Computed values

Calculations on BaLaTi2O6 in P4/mmm with PBEsol yield a minimum optical phonon frequency ω_min at the Γ point (imaginary modes negative) of 61.90 cm-1. Calculations on PbSn2Si in I-42d (-2% uniaxial strain along [110]) with r²SCAN yield a minimum optical phonon frequency ω_min at the Γ point (imaginary modes negative) of 33.69 cm-1. Calculations on Be2SnZn2Te5 in Imm2 with PBEsol yield a minimum optical phonon frequency ω_min at the Γ point (imaginary modes negative) of 16.45 cm-1. Calculations on In2LiAsTe2 in I-4m2 with PBEsol yield a minimum optical phonon frequency ω_min at the Γ point (imaginary modes negative) of 37.19 cm-1.